| Crystal | Space group | Theory | Result | measured |
|---|---|---|---|---|
| TlAgMg2S4 | I-42m | r2SCAN shifted to the HSE06 gap | refractive index at long wavelengths 2.36; electronic permittivity 5.58; refractive index at 589 nm 2.75; birefringence at long wavelengths 0.034; birefringence at 589 nm 0.183; onset of direct absorption at 1 per μm 2.06 eV | - |
| Li2La3AmSb2O12 | P1 | r2SCAN shifted to the HSE06 gap | refractive index at long wavelengths 1.90; electronic permittivity 3.63; refractive index at 589 nm 1.93; birefringence at long wavelengths 0.022; birefringence at 589 nm 0.024; Abbe number 54 | - |
| PaUO4 | I4_1/amd | r2SCAN+U shifted to the HSE06 gap | refractive index at long wavelengths 4.12; electronic permittivity 17.0; refractive index at 589 nm 0.62; birefringence at long wavelengths 0.609; birefringence at 589 nm 0.983; onset of direct absorption at 1 per μm 0.61 eV | - |
| Na5TaS4Br2 | Amm2 | r2SCAN+rVV10 shifted to the HSE06 gap | refractive index at long wavelengths 1.92; electronic permittivity 3.67; refractive index at 589 nm 1.99; birefringence at long wavelengths 0.042; birefringence at 589 nm 0.053; Abbe number 15 | - |
| Cs2Pd3S4 | P6_3/mmc | r2SCAN+rVV10 shifted to the HSE06 gap | refractive index at long wavelengths 2.45; electronic permittivity 5.99; refractive index at 589 nm 2.73; birefringence at long wavelengths 0.026; birefringence at 589 nm 0.105; onset of direct absorption at 1 per μm 2.54 eV | - |
| Zn2P2S6 | C2/m | r2SCAN+rVV10 shifted to the HSE06 gap | refractive index at long wavelengths 2.49; electronic permittivity 6.22; refractive index at 589 nm 2.61; birefringence at long wavelengths 0.333; birefringence at 589 nm 0.393; Abbe number 17 | - |
| FeBeSi | I4mm | r2SCAN shifted to the HSE06 gap | refractive index at long wavelengths 3.90; electronic permittivity 15.2; refractive index at 589 nm 4.61; birefringence at long wavelengths 0.008; birefringence at 589 nm 0.108; onset of direct absorption at 1 per μm 2.10 eV | - |
| CaAcPuO6 | P-31c | r2SCAN shifted to the HSE06 gap | refractive index at long wavelengths 2.11; electronic permittivity 4.43; refractive index at 589 nm 2.21; birefringence at long wavelengths 0.069; birefringence at 589 nm 0.075; Abbe number 13 | - |
| Cs2Li2ZnF6 | R-3m | r2SCAN shifted to the HSE06 gap | refractive index at long wavelengths 1.48; electronic permittivity 2.19; refractive index at 589 nm 1.49; birefringence at long wavelengths 0.011; birefringence at 589 nm 0.012; Abbe number 90 | - |
| CuNbS2 | P63/mmc | r2SCAN shifted to the HSE06 gap | refractive index at long wavelengths 3.59; electronic permittivity 12.9; refractive index at 589 nm 4.18; birefringence at long wavelengths 0.475; birefringence at 589 nm 0.321; onset of direct absorption at 1 per μm 1.37 eV | - |
| RaAgBr3 | C2/m | r2SCAN+rVV10 shifted to the HSE06 gap | refractive index at long wavelengths 1.88; electronic permittivity 3.53; refractive index at 589 nm 1.92; birefringence at long wavelengths 0.041; birefringence at 589 nm 0.047; Abbe number 28 | - |
| Na2IrH7 | C2/c | r2SCAN+rVV10 shifted to the HSE06 gap | refractive index at long wavelengths 1.80; electronic permittivity 3.25; refractive index at 589 nm 1.84; birefringence at long wavelengths 0.023; birefringence at 589 nm 0.024; Abbe number 30 | - |
| KDy(SeO4)2 | P-3 | r2SCAN shifted to the HSE06 gap | refractive index at long wavelengths 1.63; electronic permittivity 2.67; refractive index at 589 nm 1.65; birefringence at long wavelengths 0.032; birefringence at 589 nm 0.033; Abbe number 54 | - |
| NaLiPd2F6 | R3 | r2SCAN shifted to the HSE06 gap | refractive index at long wavelengths 1.73; electronic permittivity 3.00; refractive index at 589 nm 1.80; birefringence at long wavelengths 0.034; birefringence at 589 nm 0.044; Abbe number 13 | - |
| Li2NbOF5 | C2 | r2SCAN shifted to the HSE06 gap | refractive index at long wavelengths 1.46; electronic permittivity 2.13; refractive index at 589 nm 1.47; birefringence at long wavelengths 0.118; birefringence at 589 nm 0.127; Abbe number 50 | - |
| alpha-GeSe | Pnma | r2SCAN+rVV10 shifted to the HSE06 gap | refractive index at long wavelengths 3.52; electronic permittivity 12.4; refractive index at 589 nm 4.50; birefringence at long wavelengths 0.092; birefringence at 589 nm 0.383; onset of direct absorption at 1 per μm 1.86 eV | refractive index = 4.25 (at 589 nm) |
| Tl3RhF7 | P1 | r2SCAN+rVV10 shifted to the HSE06 gap | refractive index at long wavelengths 2.50; electronic permittivity 6.27; refractive index at 589 nm 1.67; birefringence at long wavelengths 0.486; birefringence at 589 nm 0.526; onset of direct absorption at 1 per μm 0.85 eV | - |
| tetragonal Nd2MoO6 | I4_1/acd | r2SCAN shifted to the HSE06 gap | refractive index at long wavelengths 2.10; electronic permittivity 4.41; refractive index at 589 nm 2.16; birefringence at long wavelengths 0.065; birefringence at 589 nm 0.075; Abbe number 27 | - |
| K3AgMo2O8 | P-3m1 | r2SCAN shifted to the HSE06 gap | refractive index at long wavelengths 1.85; electronic permittivity 3.43; refractive index at 589 nm 1.89; birefringence at long wavelengths 0.026; birefringence at 589 nm 0.024; Abbe number 30 | - |
| CaHfGe2O7 | C2 | r2SCAN shifted to the HSE06 gap | refractive index at long wavelengths 1.78; electronic permittivity 3.18; refractive index at 589 nm 1.80; birefringence at long wavelengths 0.035; birefringence at 589 nm 0.037; Abbe number 52 | - |
| CaGaNpCl6 | P-31c | r2SCAN+rVV10 shifted to the HSE06 gap | refractive index at long wavelengths 1.76; electronic permittivity 3.10; refractive index at 589 nm 1.79; birefringence at long wavelengths 0.048; birefringence at 589 nm 0.054; Abbe number 33 | - |
| ZnMnIn2F6 | Fm-3m | r2SCAN+U shifted to the HSE06 gap | refractive index at long wavelengths 1.91; electronic permittivity 3.63; refractive index at 589 nm 1.98; Abbe number 17; onset of direct absorption at 1 per μm 3.98 eV; computed onset above band gap 0.27 eV | - |
| Li2AgPbF8 | Cmmm | r2SCAN shifted to the HSE06 gap | refractive index at long wavelengths 1.63; electronic permittivity 2.67; refractive index at 589 nm 1.70; birefringence at long wavelengths 0.265; birefringence at 589 nm 0.381; Abbe number 8.3 | - |
| Sc2Pt2SbAs | Pm | r2SCAN shifted to the HSE06 gap | refractive index at long wavelengths 4.26; electronic permittivity 18.1; refractive index at 589 nm 4.83; birefringence at long wavelengths 0.021; birefringence at 589 nm 0.076; onset of direct absorption at 1 per μm 0.48 eV | - |